First-principles data

PBEsol+DMFT at 600 K with a fixed double counting, paramagnetic predicts that Fe9Co4Si3 (space group #225) (double counting: fixed, kelvin: 600) has a band gap of the paramagnetic state from DMFT of 0.0 eV, a largest long-lived local moment of the paramagnet along a single axis from dynamical mean-field theory of 2.4 μ_B and a maximum instantaneous local moment along a single axis (DMFT) of 2.70 μ_B.

PBEsol+DMFT at 600 K with a fixed double counting, paramagnetic predicts that Ca3Mn4Si4 (space group #139) (double counting: fixed, kelvin: 600) has a band gap of the paramagnetic state from DMFT of 0.0 eV, a largest long-lived local moment of the paramagnet along a single axis from dynamical mean-field theory of 3.1 μ_B and a maximum instantaneous local moment along a single axis (DMFT) of 3.35 μ_B.

PBEsol+DMFT at 600 K with a fixed double counting, paramagnetic predicts that LuNi4Au (space group #216) (double counting: fixed, kelvin: 600) has a band gap of the paramagnetic state from DMFT of 0.0 eV, a ratio of the DMFT effective mass to the band mass of 1.6, a γ per formula unit (DMFT) of 20.5 mJ/(mol K²), a largest long-lived local moment of the paramagnet along a single axis from dynamical mean-field theory of 0.2 μ_B and a maximum instantaneous local moment along a single axis (DMFT) of 1.02 μ_B.

PBEsol+DMFT at 600 K with a fixed double counting, paramagnetic predicts that NaFeP (space group P4/nmm) (double counting: fixed, kelvin: 600) has a band gap of the paramagnetic state from DMFT of 0.0 eV, a ratio of the DMFT effective mass to the band mass of 1.8, a γ per formula unit (DMFT) of 7.1 mJ/(mol K²), a largest long-lived local moment of the paramagnet along a single axis from dynamical mean-field theory of 0.7 μ_B and a maximum instantaneous local moment along a single axis (DMFT) of 1.96 μ_B.